[r2SCAN] MnFe14Co (Cmmm): site moments (Mn) = 3.37 μB, site moments (Co) = 1.95 μB
[r2SCAN] Li3CuU2S6 (P-1): site moments (Cu) = -0.03 μB
[r2SCAN] PaCuPO (P4/nmm): site moments (Pa) = 0.62 μB
[r2SCAN+U] NpV2O6 (C2/m): site moments (Np) = 2.65 μB, site moments (V) = 0.82 μB
[r2SCAN+U] Cs2PuO2Br4 (P2_1/c): site moments (Pu) = 1.66 μB, site moments (O) = -0.11 μB
[r2SCAN] TiV2Mn3 (P4/mmm): site moments (Ti) = -0.92 μB, site moments (V) = -1.84 μB
[r2SCAN+rVV10] Cs3La3US8 (R-3m): site moments (U) = 1.89 μB
[r2SCAN] BaBiPtO6 (P312): site moments (Pt) = 0.31 μB, site moments (O) = 0.09 μB
[r2SCAN] Co2Ni5Pt (Pbam): site moments (Co) = 2.01 μB, site moments (Pt) = 0.38 μB
[r2SCAN] Y2Fe3Al14 (P6_3/mmc): site moments (Fe) = 0.47 μB
[r2SCAN+rVV10] Cs2SrU3S8 (R3m): site moments (U) = 1.93 μB
[r2SCAN] La2CoC4 (Ibam): site moments (Co) = 0.83 μB
[r2SCAN] PbPu(AsO4)2 (C2/m): site moments (Pu) = 3.53 μB
[r2SCAN] SrRhF6 (R-3): site moments (Rh) = 0.59 μB, site moments (F) = 0.04 μB
[r2SCAN+U] EuMo(PO4)2 (P-1): site moments (Eu) = 6.31 μB, site moments (Mo) = 1.51 μB
[r2SCAN] Li6CuF12 (R-3): site moments (Cu) = -0.06 μB
[r2SCAN] CoNi2Rh (I4/mmm): site moments (Co) = 2.14 μB, site moments (Ni) = 0.89 μB, site moments (Rh) = 0.96 μB
[r2SCAN+rVV10] C2H7O8P2Yb (P-1): site moments (Yb) = 0.95 μB
[r2SCAN] Ni3Pd2Pt6 (P-1): site moments (Pd) = 0.31 μB
[r2SCAN] NiRh2IrAl4 (R-3m): site moments (Ni) = 0.52 μB, site moments (Rh) = 0.24 μB, site moments (Ir) = 0.10 μB
[r2SCAN+rVV10] C8H22N8NiO10 (P-1): site moments (Ni) = 1.68 μB
[r2SCAN+U+rVV10] InV2Cl6 (P-31m): site moments (In) = -0.25 μB, site moments (V) = 2.39 μB, site moments (Cl) = -0.04 μB
[r2SCAN] Na2CeTiS4 (P2/m): site moments (Ce) = 0.91 μB, site moments (Ti) = 0.88 μB
[r2SCAN] MgVPd14 (P4/mmm): site moments (V) = 1.62 μB